Calculated properties

| crystal | symmetry | method | result |
|---|---|---|---|
| C30H28F4N12O6 | P-1 | r2SCAN+rVV10 | volume of the unit cell (Z = 1) 796.0 Å³ |
| PtMo5Ta6 | Immm | r²SCAN | volume of the unit cell (24 atoms) 398.2 Å³ |
| RhMoZr2 | Fm-3m | r2SCAN+rVV10 | volume of the unit cell (16 atoms) 283.0 Å³ |
| Nb24PtLa7O72 | P1 | r²SCAN | volume of the unit cell 1462 Å³; number of atoms in the cell 104 |
| CuGd2Ge2O8 | Cm | PBE+U | volume of the unit cell 667.2 Å³; number of atoms in the cell 52 |
| AlVF5 | Immm | HSE | volume of the unit cell (14 atoms) 168.0 Å³ |
| Bi5SbS6 | P3m1 | PBE+D3(BJ) | volume of the unit cell 317.1 Å³; number of atoms in the cell 12; volume per atom 26.43 Å³ |
| Na2N3Br | P4/mbm | r²SCAN | volume of the unit cell (Z = 2) 202.8 Å³; volume per atom 16.90 Å³ |
| NbTa2TiC4 | P4mm | r²SCAN | volume of the unit cell 87.48 Å³; number of atoms in the cell 8 |
| SnIn7Ca | Cm | r²SCAN | volume of the unit cell (Z = 2) 483.7 Å³ |
| CaLi2B2O5 | P2_1/m | r²SCAN | volume of the unit cell 220.8 Å³; number of atoms in the cell 20; volume per atom 11.04 Å³ |
| Rb3HCl2 | P-3m1 | r²SCAN | volume of the unit cell 200.4 Å³; number of atoms in the cell 6; volume per atom 33.39 Å³ |
| Ni2SnS3 | P-3m1 | GGA-PBEsol | volume of the unit cell (12 atoms) 196.6 Å³; volume per atom 16.38 Å³ |
| NdSr2SbO6 | P2_1/c | r²SCAN | volume of the unit cell 296.0 Å³; number of atoms in the cell 20 |
| MoW5 | C2/m | r²SCAN | volume of the unit cell 191.2 Å³; number of atoms in the cell 12; volume per atom 15.93 Å³ |
| Rh4La3SrO12 | Pm | r²SCAN | volume of the unit cell (Z = 1) 248.6 Å³; volume per atom 12.43 Å³ |